First-principles data

r²SCAN run on Al3NSb2 [P3m1] finished: unit cell volume = 135.1 Å³, number of atoms in the cell = 6
r²SCAN run on Ti2Nb2Re2HgBi [Pmma] finished: unit cell volume = 310.7 Å³, number of atoms in the cell = 16, volume per atom = 19.42 Å³
r²SCAN run on YRhO3 [Cmcm] finished: cell volume (20 atoms) = 223.0 Å³, volume per atom = 11.15 Å³
r2SCAN+rVV10 run on Tb4Mn3GeO14 [R-3m] finished: conventional cell volume (hexagonal axes, 66 atoms) = 730.6 Å³, volume per atom = 11.07 Å³
r²SCAN run on MnAuZn [Pnma] finished: unit cell volume = 186.5 Å³, number of atoms in the cell = 12
r²SCAN run on Rb3LiSb4O12 [R3] finished: conventional cell volume (hexagonal axes) = 994.2 Å³, number of formula units Z = 3
EAM (force field) run on CoPdNi2 [C2/m] finished: cell volume V (Z = 2) = 97.05 Å³, volume per atom = 12.13 Å³
r²SCAN run on TiCrSi2 [Pbam] finished: volume of the unit cell = 639.4 Å³, number of atoms in the cell = 48